We ran DFT-HSE06 on C1 Hf3 [#71] and found that its volume of the conventional unit cell is 147.2 Å³, its number of atoms in the cell is 8 and its volume per atom is 18.40 Å³.